Crystal & Symmetry & Case & Method & Remark & Result \\
\hline
LaAgCuGe$_2$ & I$\bar{4}$m2, No. 119 & neutral La vacancy ($\mathrm{V_{La}}$), 25-atom cell, μ$_i$ = μ$_i$(pure element) & r2SCAN+SOC & doubtful: it includes the strain energy of another functional's geometry & ΔE$_f$ 4.7 eV \\
NbNi$_{15}$Al$_4$ & P4/mmm, No. 123 & - & r2SCAN & the magnetic order is undecided & highest magnetic moment on any atom 0.40 μ_B; μ$_{0M}$ 0.14 T; magnitude of the spin polarisation of the Fermi-level density of states 64 %; E(lowest non-FM order) − E(FM) 0.0 meV per magnetic atom \\
ZnBeSe2 & Pna21 & at 300 K & r2SCAN & - & lattice thermal conductivity (k$_L$) 15 W/m-K; lattice thermal conductivity without isotope scattering 16 W/m-K; κ$_{lat}$ (grain size 100 nm) 6.1 W/m-K; phonon thermal diffusivity 8.4 mm²/s; volumetric specific heat at constant volume 1.84 MJ/(m³ K); anharmonic phonon linewidth as a percentage of phonon frequency (weighted by heat capacity) 0.60 \\
ZrNb2Mn3 & P4/mmm & - & r2SCAN & - & interband part of Im ε(ω) at a photon energy of 0.5 eV 56; interband part of Im ε(ω) at a photon energy of 0.75 eV 55; interband part of Im ε(ω) at a photon energy of 1 eV 35; interband part of Im ε(ω) at a photon energy of 1.25 eV 27; interband part of Im ε(ω) at a photon energy of 1.5 eV 23; interband part of Im ε(ω) at a photon energy of 2 eV 18 \\